Calculated properties

Calculations on LaCoSbO (P4/nmm) with r2SCAN yield a cell volume (8 atoms) of 156.2 Å³ and a volume per atom of 19.52 Å³.

With HSE06, we obtain for AlSnSeS (Ima2) a volume of the conventional unit cell (Z = 4) of 404.4 Å³.

With LAK, we obtain for YGaAl2N4 (C2/m) (remark: doubtful: it relaxed to a cell whose proportions differ from the given one's by over 8%) a cell volume V (Z = 2) of 174.0 Å³.

With r2SCAN, we obtain for Sc3PtZn3Si2 (P-62m) a volume of the unit cell (9 atoms) of 151.3 Å³.

Calculations on LuB2C2 (P4/mbm) with MS-B86bl yield a cell volume (10 atoms) of 97.68 Å³ and a volume per atom of 9.768 Å³.

With r2SCAN, we obtain for Ti2Cu (I4/mmm) a unit cell volume of 91.20 Å³, a number of atoms in the cell of 6 and a volume per atom of 15.20 Å³.

With AM05, we obtain for SnSi7 (P-43m) a unit cell volume (8 atoms) of 173.4 Å³ and a volume per atom of 21.67 Å³.

With PBE, we obtain for TlI (thallium iodide) (F-43m) a conventional cell volume of 502.1 Å³ and a number of atoms in the cell of 8.

With PET-OMAD-S (machine-learned potential), we obtain for PtPd2NiSi4 (Pm) a cell volume of 111.8 Å³ and a number of formula units Z of 1.

Calculations on CaBe2Ge2-type SrPd2Sb2 with r2SCAN yield a cell volume (Z = 2) of 234.9 Å³.

Calculations on AgZnAsO4 (I-4) with r2SCAN yield a conventional cell volume of 203.9 Å³, a number of formula units Z of 2 and a volume per atom of 14.56 Å³.

With HSEsol, we obtain for ZrSiO4 (zirconium silicate) (I4_1/amd) a unit cell volume of 257.2 Å³ and a number of formula units Z of 4.

With r2SCAN, we obtain for LiGeP (R3m) a unit cell volume (hexagonal axes) of 170.1 Å³ and a number of atoms in the cell of 9.

With PBEsol, we obtain for MgPtSn (P-62m) a conventional cell volume of 170.4 Å³ and a number of atoms in the cell of 9.

Calculations on VNbN2 (P-6m2) with PBEsol yield a conventional cell volume of 38.19 Å³ and a number of formula units Z of 1.

With r2SCAN, we obtain for orthorhombic inverse perovskite Ca3SiO (Pnma) a unit cell volume of 415.2 Å³ and a number of formula units Z of 4.

Calculations on Mg2Ni20GeB6 (Fm-3m) with r2SCAN yield a cell volume (Z = 4) of 1143 Å³.

Calculations on BiInNbO6 (P4_2nm) with r2SCAN yield a unit cell volume of 238.5 Å³ and a number of formula units Z of 2.

With PBE+U, we obtain for Gd4Ti3O12 (R-3) a volume of the conventional unit cell (hexagonal axes) of 675.4 Å³ and a number of formula units Z of 3.

Calculations on Ag3As2 (P-3m1) with r2SCAN+rVV10 yield a volume of the conventional unit cell of 98.15 Å³, a number of formula units Z of 1 and a volume per atom of 19.63 Å³.

With PET-MAD-S 1.6+D3(BJ) (machine-learned potential), we obtain for BTe (Fmm2) a cell volume of 334.4 Å³ and a number of formula units Z of 8.

Calculations on cubic strontium zirconate (Pm-3m) with SevenNet-0 (machine-learned potential) yield a cell volume of 73.97 Å³ and a number of atoms in the cell of 5.

With rSCAN, we obtain for HfTi3Si3Ge (Pm) a unit cell volume of 124.9 Å³ and a number of formula units Z of 1.

Calculations on Al3NPAs (P3m1) with PBEsol yield a volume of the unit cell (Z = 1) of 105.4 Å³.